Crystal & Symmetry & System & Functional & Remark & Result \\
\hline
C$_{12}$H$_{10}$O$_2$PbS$_2$ & P2$_1$/c & (001) facet, terminated by H over H (out of HO), a half layer of H$_2$C$_4$, O (out of HO), C and C, from the bulk band edges & r2SCAN+rVV10 & - & CBM depth below vacuum 3.43 eV \\
Mg(0001) on YTaO4(010) (M′-fergusonite structure) & - & - & r2SCAN+rVV10 & this method failed its lab check & W$_{sep}$ 0.55 J m-2; W$_{adh}$ (upper limit 2 × metal surface energy) 0.55 J m-2; θ$_c$ 100 degrees \\